First-principles data

compound & space group & case & functional & remark & result \\
\hline
YGaN2 & P2/m & on the lattice of ScGaN2 & OFR2 & - & theoretical band gap 1.17 eV \\
AlGaIn2Se6 & P1, No. 1 & +0.75% [001] uniaxial strain & BEEF-vdW & - & theoretical smallest direct gap 1.161 eV \\
B6Co20V3 & Fm-3m, No. 225 & - & r²SCAN & - & elastic constant (C11) 378 GPa; elastic constant (C12) 170 GPa; elastic constant (C44) 126 GPa \\
B2TaTi & Amm2, No. 38 & - & r²SCAN & - & phonon energy below which half of the resistivity at 77 K lies 20 meV \\
CaYPd4 & F-43m & - & r²SCAN & - & bulk modulus 118 GPa \\
Lu4Au3Li & P4/mmm & - & PBEsol+SOC & - & density of states within about 0.2 eV of the Fermi level 0.512 states/eV per atom \\
FeO4SnZn & Imma, No. 74 & - & r2SCAN+U & - & energy above hull 1 meV/atom; density 6.13 g/cm³; formation energy with spin-orbit coupling -1.739 eV/atom \\
gamma-K5Mo4O16Yb & - & - & r²SCAN & - & distance to the next valence band of its spin 0.00 eV; distance to the valence top of the other spin 0.24 eV \\
Ag2Ca5Sn & I4/mcm, No. 140 & - & r²SCAN & - & reflectance (450 nm) 49 %; reflectance (550 nm) 59 %; reflectance (633 nm) 61 %; reflectance (650 nm) 61 % \\
O4SnZn2 & Cmmm, No. 65 & Li_Zn defect & r2SCAN with HSE06 band edges & further charges may be stable & transition level above valence band (0/-1) 1.08 eV; transition level below conduction band (0/-1) 1.40 eV \\
N5ScTi4 & Immm, No. 71 & (010) slab & r²SCAN & on (010), N next to Ti, H to N and Ti & barrier to splitting adsorbed NH3 in r2SCAN 0.85 eV; barrier to splitting gaseous NH3 in r2SCAN 0.13 eV; transition-state energy for splitting NH3 in r2SCAN 0.133 eV \\
1T-PtSe2 & - & [1-100]–[11-20] shear strain: +3.38% & r2SCAN-L & - & density of states within about 0.2 eV of the Fermi level 0.167 states/eV per atom; mean Fermi velocity 3.321 10⁵ m/s \\